| crystal | symmetry | theory | result |
|---|---|---|---|
| Mo<sub>3</sub>MnB<sub>4</sub> | Pm, #6 | r²SCAN | hull distance 31 meV per atom; cohesive energy (E<sub>coh</sub>) 6.09 eV/atom; total density of states (TDOS) at E<sub>F</sub> 0.35 per eV per atom; Sommerfeld constant without mass enhancement 6.64 mJ/(mol K²); density 8.00 g/cm³ |
| LaNi<sub>2</sub>B | P6<sub>2</sub>22, #180 | r²SCAN | hull distance 72 meV per atom; cohesive energy (E<sub>coh</sub>) 5.22 eV/atom; total density of states (TDOS) at E<sub>F</sub> 0.50 per eV per atom; Sommerfeld constant without mass enhancement 4.76 mJ/(mol K²); density 7.70 g/cm³ |
| Mn<sub>5</sub>(PO<sub>4</sub>)<sub>2</sub>(P<sub>2</sub>O<sub>7</sub>)<sub>2</sub> | P2<sub>1</sub>/c, #14 | r2SCAN+U | hull distance 43 meV per atom; total density of states (TDOS) at E<sub>F</sub> 0.11 per eV per atom; Sommerfeld constant without mass enhancement 8.6 mJ/(mol K²); density 3.09 g/cm³ |
| C16H24Mn2N2O10 | P-1 | r2SCAN+rVV10 | phonon entropy S<sub>ph</sub>(50 K) 70 J/(mol K); phonon entropy S<sub>ph</sub>(100 K) 200 J/(mol K); phonon entropy S<sub>ph</sub>(200 K) 427 J/(mol K); phonon entropy S<sub>ph</sub>(298 K) 616 J/(mol K); phonon entropy S<sub>ph</sub>(600 K) 1091 J/(mol K); phonon entropy S<sub>ph</sub>(1000 K) 1571 J/(mol K) |
| TiNbAs | Pnma, #62 | r2SCAN+DMFT at 600 K with a fixed double counting | minimum of the magnetic-ion character at the VBM and at the CBM (DMFT, 0 if gapless or if the gap is set by a wide band) 0.00 %; electronic heat capacity coefficient by DMFT 4.35 mJ/(mol K²) |
| La<sub>2</sub>CoAuC | P4/mmm, #123 | PBEsol+DMFT | Sommerfeld coefficient γ 7.240 mJ/(mol K²) |
| LiPtAl<sub>2</sub> | Fm-3m, #225 | r²SCAN | hull distance 0.0 meV per atom; cohesive energy (E<sub>coh</sub>) 4.50 eV/atom; total density of states (TDOS) at E<sub>F</sub> 0.23 per eV per atom; Sommerfeld constant without mass enhancement 2.20 mJ/(mol K²); density 7.69 g/cm³; heat of formation with spin-orbit effects included -0.884 eV/atom |
| TiTaSi<sub>2</sub> | P2/m, #10 | PBEsol+DMFT | Sommerfeld coefficient γ 7.336 mJ/(mol K²) |